[r²SCAN] VIrGa in Cmcm: ρλ product along the least favorable axis = 43.3 ×10⁻¹⁶ Ω m²